Q: What does r2SCAN+U give for FeMnF4 (Pnc2, No. 30)?
A: The shortest Fe–F distance is 2.06 Å and the shortest Mn–F distance is 2.07 Å.

Task: estimate the DFT (r2SCAN) result for Cu2Pd3Sr (P6/mmm, No. 191).
Answer: CIELAB lightness L* 81, CIE 1976 a* coordinate 1, b* coordinate in CIELAB colour space 1 and chroma (C*_ab) 2